Calculations on Cs₃Dy₃PaS₈ (R3̄m, No. 166) with r2SCAN+rVV10 shifted to the HSE06 gap yield a refractive index at long wavelengths of 2.09, an electronic permittivity of 4.38, a refractive index at 589 nm of 2.21, a birefringence at long wavelengths of 0.097, a birefringence at 589 nm of 0.203 and an onset of direct absorption at 1 per μm of 2.08 eV. In experiments on La2Si2O7 (phase not stated), the refractive index is 1.762 (at 589 nm, greatest principal value). With r2SCAN shifted to the HSE06 gap, we obtain for G-lanthanum pyrosilicate a refractive index at long wavelengths of 1.74, an electronic permittivity of 3.04, a refractive index at 589 nm of 1.76, a birefringence at long wavelengths of 0.005, a birefringence at 589 nm of 0.005 and a Abbe number of 59.